With HSE06+D3, we obtain for ordered AlSeCl0.5Br0.5 (space group #8) a lowest q = 0 optical phonon frequency ν_opt (minus sign if imaginary) of 39.82 cm^-1.
With SevenNet-l3i5+D3(BJ) (machine-learned potential), we obtain for ordered Ga0.2In0.8P0.4As0.6 (space group #44) a lowest q = 0 optical phonon frequency ν_opt (minus sign if imaginary) of 45.39 cm^-1.
Calculations on InTi5 (space group #189) (+0.5% equibiaxial strain in (0001)) with DFT-HSE06 yield a lowest q = 0 optical phonon frequency ν_opt (minus sign if imaginary) of 113.6 cm^-1.
Calculations on ordered Ga0.4Al0.6As0.6Sb0.4 (space group #44) (+3% equibiaxial strain in (001)) with DFT-HSE06 yield a lowest q = 0 optical phonon frequency ν_opt (minus sign if imaginary) of 57.68 cm^-1.
Calculations on AlGa2P3 (space group #119) (at 1.5 GPa) with DFT-r2SCAN yield a lowest q = 0 optical phonon frequency ν_opt (minus sign if imaginary) of 103.3 cm^-1, an average lattice thermal conductivity at 300 K of 53.63 W/m-K, a κL perpendicular to c at 300 K of 57.71 W/m-K and a mean phonon thermal conductivity κph at 300 K, excluding phonon-isotope scattering of 55.39 W/m-K.
With AM05, we obtain for NiNb (space group #129) a lowest q = 0 optical phonon frequency ν_opt (minus sign if imaginary) of 164.1 cm^-1.
With HSE12s, we obtain for PdSr3As4 (space group #71) a lowest q = 0 optical phonon frequency ν_opt (minus sign if imaginary) of 45.55 cm^-1.
With rVV10, we obtain for C2Cl16Si6 (space group #2) a lowest q = 0 optical phonon frequency ν_opt (minus sign if imaginary) of 28.68 cm^-1.
With MACE-MPA-0 (machine-learned potential), we obtain for ordered Sc0.25In0.5Al0.25N (space group #65) a lowest q = 0 optical phonon frequency ν_opt (minus sign if imaginary) of -61.44 cm^-1.
Calculations on PtTe2 (platinum ditelluride) (space group #164) with HSE06+D3(BJ) yield a lowest q = 0 optical phonon frequency ν_opt (minus sign if imaginary) of 116.7 cm^-1.
With DFT-PBEsol, we obtain for GaCdPdBa (space group #160) (uniaxially strained by +2% along [0001]) a lowest q = 0 optical phonon frequency ν_opt (minus sign if imaginary) of 62.49 cm^-1.
Calculations on Sn4S7O (space group #1) with DFT-r2SCAN yield a lowest q = 0 optical phonon frequency ν_opt (minus sign if imaginary) of 35.30 cm^-1, an ε∞ (isotropic average) of 5.040 and a n_avg (long-wavelength limit, mean over directions) of 2.245.